Calculated properties

tetragonal Li₂ScGaTe₄ [I4̄, tetragonal] by r2SCAN => unit cell volume 513.6 Å³, number of formula units Z 2
orthorhombic HfMnB₄ [Cmmm, orthorhombic] by r2SCAN => unit cell volume (24 atoms) 210.2 Å³, volume per atom 8.760 Å³
monoclinic Cs₂Na₃LiAsP [Pm, monoclinic] by r2SCAN => conventional cell volume (8 atoms) 250.7 Å³
C14 HfAl2 [P63/mmc] by PBE0 => cell volume V (12 atoms) 206.0 Å³
orthorhombic Co₃NiIn₁₂ [Amm2, orthorhombic] by r2SCAN => unit cell volume 660.9 Å³, number of formula units Z 2
monoclinic Zn₂TeS [Cm, monoclinic] by r2SCAN => cell volume V (16 atoms) 380.0 Å³
Zn2SiO4 [I-42m] by MACE-MPA-0 (machine-learned potential) => volume of the conventional unit cell (14 atoms) 180.4 Å³
monoclinic Y₂Cu₇Ga₃ [P2/m, monoclinic] by r2SCAN => volume of the unit cell (12 atoms) 182.8 Å³
orthorhombic Nb₃CuB₃ [Cmcm, orthorhombic] by r2SCAN => unit-cell volume 318.9 Å³, number of formula units Z 4
monoclinic HgSb₂SeSCl₂ [Cm, monoclinic] by LDA (remark: doubtful: it relaxed to a cell whose proportions differ from the given one's by over 8%) => cell volume V 354.4 Å³, number of formula units Z 2
trigonal PtCu₂Al₃ [P3̄m1, trigonal] by PBEsol => unit cell volume (Z = 1) 80.33 Å³
Sc5Ti3As8 [Cm] by PBEsol => unit cell volume (Z = 2) 601.1 Å³